crystal  symmetry  method  result
Sr2Pt3AuGa4  P-4m2  r²SCAN  Sr-4d N(E$_{F}$) per eV per Sr atom 0.45; Pt-5d N(E$_{F}$) per eV per Pt atom 0.28; Au-5d N(E$_{F}$) per eV per Au atom 0.11; Ga-4s N(E$_{F}$) per eV per Ga atom 0.073; Ga-4p N(E$_{F}$) per eV per Ga atom 0.51
Pd$_{3}$Cu$_{2}$Ag  P4/mmm, no. 123  r²SCAN  Pd-4d N(E$_{F}$) per eV per Pd atom 0.50; Cu-3d N(E$_{F}$) per eV per Cu atom 0.25; Ag-4d N(E$_{F}$) per eV per Ag atom 0.063
CrFeCoNi  Pm, no. 6  r²SCAN  Cr-3d N(E$_{F}$) per eV per Cr atom 0.61; Fe-3d N(E$_{F}$) per eV per Fe atom 0.66; Co-3d N(E$_{F}$) per eV per Co atom 0.66; Ni-3d N(E$_{F}$) per eV per Ni atom 0.52
RaSrCu$_{3}$AmO$_{7}$  Pmm2, no. 25  r2SCAN+U  Ra-6d N(E$_{F}$) per eV per Ra atom 0.010; Sr-4d N(E$_{F}$) per eV per Sr atom 0.011; Cu-3d N(E$_{F}$) per eV per Cu atom 0.13; Am-6d N(E$_{F}$) per eV per Am atom 0.023; Am-5f N(E$_{F}$) per eV per Am atom 3.30; O-2p N(E$_{F}$) per eV per O atom 0.14
Mn$_{2}$Al$_{13}$  P$\bar{1}$, no. 2  r²SCAN  Mn-3d N(E$_{F}$) per eV per Mn atom 0.83; Al-3p N(E$_{F}$) per eV per Al atom 0.21
MgInSn6  P4/mmm  r²SCAN  In-5s N(E$_{F}$) per eV per In atom 0.17; In-5p N(E$_{F}$) per eV per In atom 0.31; Sn-5s N(E$_{F}$) per eV per Sn atom 0.083; Sn-5p N(E$_{F}$) per eV per Sn atom 0.45
BaMnGa3  Pm-3m  r²SCAN  Ba-5d N(E$_{F}$) per eV per Ba atom 0.13; Mn-3d N(E$_{F}$) per eV per Mn atom 0.082; Ga-4s N(E$_{F}$) per eV per Ga atom 0.003; Ga-4p N(E$_{F}$) per eV per Ga atom 0.069
LaMnAl$_{4}$  Pmma, no. 51  r²SCAN  La-5d N(E$_{F}$) per eV per La atom 0.32; La-4f N(E$_{F}$) per eV per La atom 0.062; Mn-3d N(E$_{F}$) per eV per Mn atom 0.49; Al-3p N(E$_{F}$) per eV per Al atom 0.13
Sr$_{3}$Ga$_{2}$Si$_{3}$  Cmcm, no. 63  r²SCAN  Sr-4d N(E$_{F}$) per eV per Sr atom 0.47; Ga-4s N(E$_{F}$) per eV per Ga atom 0.049; Ga-4p N(E$_{F}$) per eV per Ga atom 0.33; Si-3p N(E$_{F}$) per eV per Si atom 0.36
LaCuPO  P4/nmm  r²SCAN  La-5d N(E$_{F}$) per eV per La atom 0.095; La-4f N(E$_{F}$) per eV per La atom 0.043; Cu-3d N(E$_{F}$) per eV per Cu atom 0.32; P-3p N(E$_{F}$) per eV per P atom 0.85; O-2p N(E$_{F}$) per eV per O atom 0.035
NbV2B4  Immm  r²SCAN  Nb-4d N(E$_{F}$) per eV per Nb atom 0.48; V-3d N(E$_{F}$) per eV per V atom 0.90; B-2p N(E$_{F}$) per eV per B atom 0.063
V12Zn3Si  Pmmm  r²SCAN  V-3d N(E$_{F}$) per eV per V atom 1.24; Zn-3d N(E$_{F}$) per eV per Zn atom 0.040; Si-3p N(E$_{F}$) per eV per Si atom 0.17
ScPd$_{2}$Au  P4/mmm, no. 123  r²SCAN  Sc-3d N(E$_{F}$) per eV per Sc atom 0.11; Pd-4d N(E$_{F}$) per eV per Pd atom 0.086; Au-5d N(E$_{F}$) per eV per Au atom 0.042
Ba$_{9}$In$_{3}$O$_{2}$  P$\bar{3}$m1, no. 164  r²SCAN  Ba-5d N(E$_{F}$) per eV per Ba atom 0.73; In-5s N(E$_{F}$) per eV per In atom 0.020; In-5p N(E$_{F}$) per eV per In atom 1.93; O-2p N(E$_{F}$) per eV per O atom 0.011
Zr$_{4}$ZnGa  P4/mcc, no. 124  r²SCAN  Zr-4d N(E$_{F}$) per eV per Zr atom 1.16; Zn-3d N(E$_{F}$) per eV per Zn atom 0.017; Ga-4s N(E$_{F}$) per eV per Ga atom 0.059; Ga-4p N(E$_{F}$) per eV per Ga atom 0.35
MgAg$_{6}$Zn$_{5}$  Cmmm, no. 65  r²SCAN  Ag-4d N(E$_{F}$) per eV per Ag atom 0.031; Zn-3d N(E$_{F}$) per eV per Zn atom 0.004
ScHfCu$_{10}$  Pmmm, no. 47  r²SCAN  Sc-3d N(E$_{F}$) per eV per Sc atom 1.24; Hf-5d N(E$_{F}$) per eV per Hf atom 1.86; Cu-3d N(E$_{F}$) per eV per Cu atom 0.18
Er$_{5}$CoSb$_{2}$  Pnma, no. 62  r2SCAN+rVV10  Er-5d N(E$_{F}$) per eV per Er atom 0.66; Co-3d N(E$_{F}$) per eV per Co atom 0.33; Sb-5s N(E$_{F}$) per eV per Sb atom 0.007; Sb-5p N(E$_{F}$) per eV per Sb atom 0.095
La2RhPd4Sb3  P-4m2  r²SCAN  La-5d N(E$_{F}$) per eV per La atom 0.63; La-4f N(E$_{F}$) per eV per La atom 0.12; Rh-4d N(E$_{F}$) per eV per Rh atom 1.55; Pd-4d N(E$_{F}$) per eV per Pd atom 0.39; Sb-5s N(E$_{F}$) per eV per Sb atom 0.039; Sb-5p N(E$_{F}$) per eV per Sb atom 0.58
Ba$_{6}$RhPtAu$_{2}$  R3, no. 146  r²SCAN  Ba-5d N(E$_{F}$) per eV per Ba atom 0.69; Rh-4d N(E$_{F}$) per eV per Rh atom 0.20; Pt-5d N(E$_{F}$) per eV per Pt atom 0.086; Au-5d N(E$_{F}$) per eV per Au atom 0.024
Ba2AgGa7  P-4m2  r²SCAN  Ba-5d N(E$_{F}$) per eV per Ba atom 0.36; Ag-4d N(E$_{F}$) per eV per Ag atom 0.074; Ga-4s N(E$_{F}$) per eV per Ga atom 0.041; Ga-4p N(E$_{F}$) per eV per Ga atom 0.30
Mg$_{3}$HfRh$_{4}$  P4/mmm, no. 123  r²SCAN  Hf-5d N(E$_{F}$) per eV per Hf atom 0.35; Rh-4d N(E$_{F}$) per eV per Rh atom 0.38
Y$_{2}$MgAg$_{3}$  P$\bar{3}$m1, no. 164  r²SCAN  Y-4d N(E$_{F}$) per eV per Y atom 1.14; Ag-4d N(E$_{F}$) per eV per Ag atom 0.057
Ba2EuReO6  I4/m  r²SCAN  Ba-5d N(E$_{F}$) per eV per Ba atom 0.076; Eu-5d N(E$_{F}$) per eV per Eu atom 0.10; Eu-4f N(E$_{F}$) per eV per Eu atom 1.83; Re-5d N(E$_{F}$) per eV per Re atom 1.54; O-2p N(E$_{F}$) per eV per O atom 0.18
Mg$_{2}$Ga$_{13}$  R$\bar{3}$m, no. 166  r²SCAN  Ga-4s N(E$_{F}$) per eV per Ga atom 0.10; Ga-4p N(E$_{F}$) per eV per Ga atom 0.33
ScMgRhPd  F$\bar{4}$3m, no. 216  r²SCAN  Sc-3d N(E$_{F}$) per eV per Sc atom 0.49; Rh-4d N(E$_{F}$) per eV per Rh atom 0.34; Pd-4d N(E$_{F}$) per eV per Pd atom 0.24
CaZrZn$_{17}$  R3m, no. 160  r²SCAN  Ca-3d N(E$_{F}$) per eV per Ca atom 0.56; Zr-4d N(E$_{F}$) per eV per Zr atom 0.89; Zn-3d N(E$_{F}$) per eV per Zn atom 0.006
YbCdPb  P-62m  r²SCAN  Yb-5d N(E$_{F}$) per eV per Yb atom 0.17; Yb-4f N(E$_{F}$) per eV per Yb atom 0.36; Cd-4d N(E$_{F}$) per eV per Cd atom 0.005; Pb-6s N(E$_{F}$) per eV per Pb atom 0.032; Pb-6p N(E$_{F}$) per eV per Pb atom 0.16
UAsS  P4/nmm, no. 129  r²SCAN  U-6d N(E$_{F}$) per eV per U atom 0.12; U-5f N(E$_{F}$) per eV per U atom 1.20; As-4s N(E$_{F}$) per eV per As atom 0.026; As-4p N(E$_{F}$) per eV per As atom 0.19; S-3p N(E$_{F}$) per eV per S atom 0.041
Nb$_{12}$WAl$_{3}$  Pmmm, no. 47  r²SCAN  Nb-4d N(E$_{F}$) per eV per Nb atom 1.04; W-5d N(E$_{F}$) per eV per W atom 0.50; Al-3p N(E$_{F}$) per eV per Al atom 0.28
Cu$_{3}$Zn$_{2}$  Fdd2, no. 43  r²SCAN  Cu-3d N(E$_{F}$) per eV per Cu atom 0.062; Zn-3d N(E$_{F}$) per eV per Zn atom 0.006
Zr$_{3}$CoSi$_{3}$  C2/m, no. 12  r²SCAN  Zr-4d N(E$_{F}$) per eV per Zr atom 0.53; Co-3d N(E$_{F}$) per eV per Co atom 0.56; Si-3p N(E$_{F}$) per eV per Si atom 0.082